Computed values

InBiSe4 (P2/c) by HSE06 hybrid DFT -> enthalpy of formation -0.29 eV/atom
WTiN (P2/m, #10) by HSE06 hybrid DFT (remark: doubtful: it includes the strain energy of another functional's geometry) -> enthalpy of formation -0.71 eV/atom
ScIrTe (F-43m) by r2SCAN meta-GGA -> enthalpy of formation -1.02 eV/atom
ferrous chromite (Fd-3m, #227) by r2SCAN meta-GGA -> enthalpy of formation -2.14 eV/atom; vs lab value: formation enthalpy = -1444.7 kJ/mol (chromite, 298 K)
Sc<sub>2</sub>PdAg (Fm-3m, #225) by r2SCAN meta-GGA -> enthalpy of formation -0.57 eV/atom
ScIr2Zn (P4/mmm) by r2SCAN meta-GGA -> enthalpy of formation -0.67 eV/atom
Ca9Y3Co4O24 (P1) by r²SCAN+U -> enthalpy of formation -2.44 eV/atom
AgPb<sub>2</sub>Br<sub>5</sub> (C2/c, #15) by r²SCAN+rVV10 -> enthalpy of formation -0.90 eV/atom